{"formula": "Ca2AsN3", "sg": "C2/m, no. 12", "xc": "r²SCAN+rVV10", "volume of the conventional unit cell (Z = 4) [Å³]": 292.3, "volume per atom [Å³]": 12.18}
{"formula": "calcite-type sodium nitrate", "xc": "DFT (PBEsol)", "unit cell volume (hexagonal axes, Z = 6) [Å³]": 375.2}
{"formula": "PdAgAu", "sg": "Imm2, no. 44", "xc": "DFT (r2SCAN)", "unit-cell volume (6 atoms) [Å³]": 98.82}
{"formula": "U2Ir3Ga", "sg": "Pbcm, no. 57", "xc": "DFT (r2SCAN)", "unit cell volume (Z = 4) [Å³]": 421.7}
{"formula": "LiClO4", "sg": "I41/amd", "xc": "DFT (r2SCAN)", "unit cell volume (24 atoms) [Å³]": 282.7}
{"formula": "C5H3BrO2", "sg": "P21/c, no. 14", "xc": "r²SCAN+rVV10", "unit cell volume [Å³]": 517.9, "number of atoms in the cell": 44, "volume per atom [Å³]": 11.77}
{"formula": "sodalite-type Na4Ga3Ge3O12Cl", "xc": "DFT (r2SCAN)", "unit-cell volume [Å³]": 757.6, "number of formula units Z": 2, "volume per atom [Å³]": 16.47}
{"formula": "ordered In0.5Al0.5P", "sg": "P3m1, no. 156", "xc": "WC", "unit-cell volume (4 atoms) [Å³]": 91.34, "volume per atom [Å³]": 22.84}
{"formula": "Ti2CuAl3", "sg": "P2/m, no. 10", "xc": "DFT (PBEsol)", "cell volume [Å³]": 89.06, "number of formula units Z": 1}
{"formula": "barium monoferrite (BaFe2S4)", "sg": "I4/m, no. 87", "xc": "DFT (r2SCAN)", "volume of the conventional unit cell [Å³]": 320.2, "number of atoms in the cell": 14}
{"formula": "Rb2MnBr4", "sg": "I4/mmm, no. 139", "xc": "r²SCAN+U+rVV10", "unit cell volume (Z = 2) [Å³]": 474.9, "volume per atom [Å³]": 33.92}
{"formula": "BaY2TiO6", "sg": "P21, no. 4", "xc": "DFT (r2SCAN)", "volume of the conventional unit cell (Z = 2) [Å³]": 269.6}
{"formula": "NiP2", "sg": "P21/c", "xc": "DFT (PBE)", "conventional cell volume [Å³]": 247.0, "number of atoms in the cell": 18}
{"formula": "BaPtBi", "sg": "P-6m2, no. 187", "xc": "DFT (r2SCAN)", "volume of the unit cell (Z = 1) [Å³]": 94.17}
{"formula": "MoSi2-type OsAl2", "xc": "DFT (PBE)", "cell volume V [Å³]": 84.54, "number of formula units Z": 2}
{"formula": "ZrTi2Pt3Si3", "sg": "P3m1, no. 156", "xc": "DFT (PBEsol)", "unit cell volume [Å³]": 155.6, "number of atoms in the cell": 9, "volume per atom [Å³]": 17.29}
{"formula": "BaCaLaZnO4F", "sg": "Fmmm, no. 69", "xc": "PBE0", "unit cell volume [Å³]": 1048, "number of formula units Z": 8}
{"formula": "K2PdF3I", "sg": "Amm2, no. 38", "xc": "SevenNet-l3i5 (machine-learned potential)", "unit cell volume (Z = 2) [Å³]": 308.5, "volume per atom [Å³]": 22.03}
{"formula": "Ti4IrRh", "sg": "P4/mmm", "xc": "HISS", "conventional cell volume [Å³]": 89.73, "number of formula units Z": 1}
{"formula": "ordered Nb0.75Ta0.25O2", "sg": "C222, no. 21", "xc": "DFT (PBEsol)", "conventional cell volume (24 atoms) [Å³]": 281.2}
{"formula": "CdI2-type germanium diiodide", "sg": "P-3m1, no. 164", "xc": "DFT (r2SCAN)", "cell volume V (Z = 1) [Å³]": 113.3}
{"formula": "BeAu2GeO4", "sg": "I-4, no. 82", "xc": "hybrid DFT (HSE06)", "conventional cell volume [Å³]": 192.5, "number of formula units Z": 2, "volume per atom [Å³]": 12.03}
{"formula": "NbAg2", "sg": "P6/mmm", "xc": "DFT (r2SCAN)", "conventional cell volume (3 atoms) [Å³]": 51.41}
{"formula": "MgB2Se4", "sg": "I4/m, no. 87", "xc": "hybrid DFT (HSE06)", "cell volume V (14 atoms) [Å³]": 288.4, "volume per atom [Å³]": 20.60}